DFT results

- calcium chloride (Fm$\bar{3}$m, #225): DFT (r2SCAN) total spin moment per formula unit 0.00 μB
- Sr$_{2}$TiGeO$_{6}$ (P4/mmm, #123): DFT (r2SCAN) total spin moment per formula unit 0.00 μB